First-principles data

We ran PBEsol on LaRhTe (space group F-43m, no. 216) and found that its unit cell volume (12 atoms) is 296.8 Å³.